Computed values

compound & theory & remark & theoretical gap without tail states [eV] \\
\hline
a-Ga8Ge29As7Te24.1S31.9 & DFT-HSE06 & a learned potential made the glass & 1.761 \\